Computed values

formula & space group & case & method & result & experiment \\
\hline
calcium cobalt silicide (CaCo$_{2}$Si) & R$\bar{3}$m & - & DFT (r2SCAN) & electrons per atom (filled shells, Co 3d) 7.9; band centre from the Fermi level (filled shells, Co 3d) -2.61 eV; electrons per atom (filled shells, Si 3p) 3.6; band centre from the Fermi level (filled shells, Si 3p) -3.50 eV & - \\
scandium indium sulfide (ScIn$_{3}$S$_{6}$) & R3 & - & AMSET without the carriers' screening of phonons (r2SCAN's bands fitted to HSE06's, with spin-orbit coupling) & share of polar phonons in the pure crystal's scattering of holes at 900 K 98 %; ratio of the best axis's peak power factor with holes at 900 K by AMSET to the worst axis's at that doping 1.2; peak power factor with holes at 900 K by AMSET along the best axis 8.9 μW/(cm K²); conductivity with 10¹⁹ holes per cm³ at 900 K by AMSET 3 S/cm; mobility with 10¹⁹ holes per cm³ at 900 K by AMSET 2 cm²/(V s) & - \\
wurtzite CdO & P6$_{3}$mc & under uniaxial strain of +1% in the [11$\bar{2}$0] direction & DFT (PBEsol) & calculated band gap 0.00 eV & unstrained CdO (rock-salt, Fm-3m): band gap = 0.8 eV (298 K, indirect) \\
indium gallium iodide (In$_{2}$GaI$_{3}$) & Immm & - & r2SCAN+rVV10 & calculated least direct gap 1.24 eV; calculated band gap with spin-orbit coupling 1.13 eV & - \\